Computed values

TiSi2O6 (C2) by LDA -> unit cell volume (Z = 2) 228.0 Å³
Rb3Ag2RhCl9 (P-3m1) by r²SCAN+rVV10 -> unit cell volume 377.7 Å³, number of atoms in the cell 15
Fe8NiRh3 (P4/mmm) by r²SCAN -> cell volume V (Z = 1) 151.3 Å³
HfGeO4 (Cmmm) by PET-OMat-S (machine-learned potential) -> unit cell volume (12 atoms) 135.1 Å³